Computed values

B₂Ba₂MgO₆ (R3̄m) was studied in r2SCAN meta-GGA, where its average volume of barium atoms by Bader partitioning equals 21.6 Å^3, its average volume of magnesium atoms by Bader partitioning equals 4.7 Å^3, its average volume of boron atoms by Bader partitioning equals 1.6 Å^3 and its average volume of oxygen atoms by Bader partitioning equals 14.3 Å^3. Within r2SCAN+U, MgNiO₄Pt (Imma) is found to have an average volume of magnesium atoms by Bader partitioning of 5.5 Å^3, an average volume of nickel atoms by Bader partitioning of 8.6 Å^3, an average volume of platinum atoms by Bader partitioning of 12.4 Å^3 and an average volume of oxygen atoms by Bader partitioning of 12.8 Å^3. Within r2SCAN+U+rVV10, Cl₂CoO₃Sb₂ (P1̄) is found to have an average volume of cobalt atoms by Bader partitioning of 10.0 Å^3, an average volume of antimony atoms by Bader partitioning of 21.5 Å^3, an average volume of oxygen atoms by Bader partitioning of 13.0 Å^3 and an average volume of chlorine atoms by Bader partitioning of 29.0 Å^3. Within r2SCAN+rVV10, AgCl₈Ga₂Tl (R3̄) is found to have an average volume of thallium atoms by Bader partitioning of 32.0 Å^3, an average volume of silver atoms by Bader partitioning of 19.4 Å^3, an average volume of gallium atoms by Bader partitioning of 10.9 Å^3 and an average volume of chlorine atoms by Bader partitioning of 29.1 Å^3. Within r2SCAN meta-GGA, F₆Rb₂Rh (P3̄m1) is found to have an average volume of rubidium atoms by Bader partitioning of 23.9 Å^3, an average volume of rhodium atoms by Bader partitioning of 10.4 Å^3 and an average volume of fluorine atoms by Bader partitioning of 14.4 Å^3. O₆PuU₂ (Immm) was studied in r2SCAN+U, where its average volume of uranium atoms by Bader partitioning equals 16.0 Å^3, its average volume of plutonium atoms by Bader partitioning equals 15.5 Å^3 and its average volume of oxygen atoms by Bader partitioning equals 12.4 Å^3. Within r2SCAN meta-GGA, DyGaPd₂ (Pnma) is found to have an average volume of dysprosium atoms by Bader partitioning of 16.4 Å^3, an average volume of palladium atoms by Bader partitioning of 20.8 Å^3 and an average volume of gallium atoms by Bader partitioning of 14.3 Å^3. Within r2SCAN meta-GGA, CuGa₂LaPt (P4/nmm) is found to have an average volume of lanthanum atoms by Bader partitioning of 21.4 Å^3, an average volume of platinum atoms by Bader partitioning of 22.1 Å^3, an average volume of copper atoms by Bader partitioning of 16.9 Å^3 and an average volume of gallium atoms by Bader partitioning of 16.3 Å^3. C₂₆H₁₈Cl₂N₂Pd (P1̄) was studied in r2SCAN+rVV10, where its average volume of nitrogen atoms by Bader partitioning equals 11.5 Å^3, its average volume of hydrogen atoms by Bader partitioning equals 6.5 Å^3, its average volume of palladium atoms by Bader partitioning equals 16.7 Å^3, its average volume of carbon atoms by Bader partitioning equals 10.3 Å^3 and its average volume of chlorine atoms by Bader partitioning equals 33.1 Å^3. Ge₂PPd₈ (C2/m) was studied in r2SCAN meta-GGA, where its average volume of palladium atoms by Bader partitioning equals 15.7 Å^3, its average volume of germanium atoms by Bader partitioning equals 12.6 Å^3 and its average volume of phosphorus atoms by Bader partitioning equals 12.5 Å^3. CoGa₅Zr (P4/mmm) was studied in r2SCAN meta-GGA, where its average volume of zirconium atoms by Bader partitioning equals 14.5 Å^3, its average volume of cobalt atoms by Bader partitioning equals 13.3 Å^3 and its average volume of gallium atoms by Bader partitioning equals 16.6 Å^3. C₁₄H₆K₂O₁₈Tb₂ (P1̄) was studied in r2SCAN+rVV10, where its average volume of potassium atoms by Bader partitioning equals 20.7 Å^3, its average volume of terbium atoms by Bader partitioning equals 13.2 Å^3, its average volume of hydrogen atoms by Bader partitioning equals 3.3 Å^3, its average volume of carbon atoms by Bader partitioning equals 6.6 Å^3 and its average volume of oxygen atoms by Bader partitioning equals 16.1 Å^3.